La3CuSnSe7 [P63] was studied in r2SCAN+rVV10, where its field gradient Vzz (La) equals 8.04 ×10²¹ V/m², its field gradient's asymmetry (La) equals 0.95, its quadrupole coupling size (La) equals 40.1 MHz, its highest NQR line (La) equals 7.75 MHz, its field gradient Vzz (Cu) equals 6.85 ×10²¹ V/m² and its field gradient's asymmetry (Cu) equals 0.00. Within r²SCAN, Ba2TiO3(TeO3) [R3, rhombohedral] is found to have an energy above hull of 102 meV/atom, a cohesive energy of 5.46 eV/atom, a density of 5.97 g/cm³ and a formation energy with spin-orbit coupling of -2.644 eV/atom.